First-principles data

Compound & Symmetry & Case & Theory & Result \\
\hline
orthorhombic BaBe$_2$B$_2$O$_6$ & Fddd & negative charge carriers (e⁻) & HSE06 + SOC & highest power factor over relaxation time (with a coefficient of at least 100 microvolt per K, 300 K) 3.4 ×10¹⁰ W/(m K² s); highest power factor over relaxation time (with a coefficient of at least 100 microvolt per K, 600 K) 21 ×10¹⁰ W/(m K² s) \\
orthorhombic disodium sulfide & Pnma & negative charge carriers (e⁻) & HSE06 + SOC & highest power factor over relaxation time (300 K) 2.1 ×10¹⁰ W/(m K² s); highest power factor over relaxation time (600 K) 5.9 ×10¹⁰ W/(m K² s); highest power factor over relaxation time (900 K) 11 ×10¹⁰ W/(m K² s) \\
ramsdellite TiO2 & Pnma & electrons & r2SCAN + SOC & highest power factor over relaxation time (300 K) 16 ×10¹⁰ W/(m K² s); highest power factor over relaxation time (600 K) 37 ×10¹⁰ W/(m K² s); highest power factor over relaxation time (900 K) 47 ×10¹⁰ W/(m K² s) \\
tetragonal BeZn$_3$S$_4$ & I$\bar{4}$2m & hole carriers & HSE06 + SOC & highest power factor over relaxation time (with a coefficient of at least 100 microvolt per K, 300 K) 16 ×10¹⁰ W/(m K² s) \\